Simulation summary

dhcp Pd in P63/mmc (+0.8% uniaxial strain along [11-20]) was studied in HSE06, where its lowest zone-center optical phonon frequency (negative if imaginary) equals 31.14 1/cm.
Within PET-MAD-S 1.6 (machine-learned potential), CdBeSSe in P3m1 is found to have a lowest zone-center optical phonon frequency (negative if imaginary) of 28.21 1/cm.
tetragonal B4CO4 in #82 was studied in HISS, where its lowest zone-center optical phonon frequency (negative if imaginary) equals 508.6 1/cm.
Within PBEsol, orthorhombic As3Ga2In in #36 is found to have a lowest zone-center optical phonon frequency (negative if imaginary) of 38.55 1/cm, an average lattice thermal conductivity at 300 K of 14.61 W m⁻¹ K⁻¹ and an orientation-averaged phonon thermal conductivity at 300 K for isotopically pure material of 14.69 W m⁻¹ K⁻¹.
orthorhombic Ba2O7Ta2 in #74 ([001], [010] shear strain component = +1.2%) was studied in r2SCAN, where its lowest zone-center optical phonon frequency (negative if imaginary) equals -39.41 1/cm, its average high-frequency dielectric constant equals 4.542 and its mean long-wavelength refractive index equals 2.131.
rhombohedral ordered Ba0.5Sr0.5Te in #160 was studied in r2SCAN, where its lowest zone-center optical phonon frequency (negative if imaginary) equals 73.04 1/cm, its average high-frequency dielectric constant equals 5.319, its mean long-wavelength refractive index equals 2.306 and its refractive index difference ne − no equals 0.110.
L12 Pd3V ((111) biaxial strain, ε = +2.4%) was studied in PBEsol (remark: not the ground state), where its lowest zone-center optical phonon frequency (negative if imaginary) equals 116.8 1/cm.
hexagonal SSeW in #187 was studied in GFN1-xTB (tight binding) (remark: doubtful: it relaxed to a cell whose proportions differ from the given one's by over 8%), where its lowest zone-center optical phonon frequency (negative if imaginary) equals 23.46 1/cm.